Q: What does DFT-r2SCAN give for a Co dopant on a Cu site (CoCu) in orthorhombic copper germanium selenide (x_Co = 25%)?
A: The length of lattice vector a is 4.040 Å, the lattice parameter b is 11.75 Å, the c is 5.497 Å, the average bond length at the dopant site (4 nearest neighbors) is 2.389 Å and the per-atom volume change ΔV/V$_0$ is 0.768 %.